Simulation summary

According to rev-vdW-DF2, KMgH3 (Pm-3m) has a density of 1.73 g/cm³ and an energy above competing phases of -17 meV/atom.
At the GGA-PBEsol level, Na2S2O7 (P1) shows a density of 2.08 g/cm³. Experiment gives Na2S2O7 (P-1) a density of 2.66 g/cm³ (298 K).